DFT results

TaLiNa2Se4 [P-42m] | r2SCAN+rVV10 | average Na Bader charge: 0.86 e | average Li Bader charge: 0.88 e | average Ta Bader charge: 1.80 e | average Se Bader charge: -1.10 e
CdRbCsGe [Amm2] | DFT-r2SCAN | average Cs Bader charge: 0.65 e | average Rb Bader charge: 0.72 e | average Cd Bader charge: -0.24 e | average Ge Bader charge: -1.13 e
HgPaSnI6 [P-31c] | r2SCAN+rVV10 | average Hg Bader charge: -0.02 e | average Pa Bader charge: 2.08 e | average Sn Bader charge: 1.00 e | average I Bader charge: -0.51 e
GaNi2La6 [Immm] | DFT-r2SCAN | average La Bader charge: 0.78 e | average Ni Bader charge: -1.50 e | average Ga Bader charge: -1.66 e
VWCr2 [F-43m] | DFT-r2SCAN | average V Bader charge: 0.64 e | average W Bader charge: -0.91 e | average Cr Bader charge: 0.14 e
SnZn2PtBa [I4mm] | DFT-r2SCAN | average Ba Bader charge: 1.29 e | average Pt Bader charge: -1.23 e | average Zn Bader charge: 0.16 e | average Sn Bader charge: -0.37 e
GaSn2Bi [P4/mmm] | r2SCAN+rVV10 | average Ga Bader charge: 0.03 e | average Sn Bader charge: 0.05 e | average Bi Bader charge: -0.12 e
C12H17NO4 [C2/c] | r2SCAN+rVV10 | average C Bader charge: 0.33 e | average H Bader charge: 0.12 e | average O Bader charge: -1.26 e | average N Bader charge: -1.06 e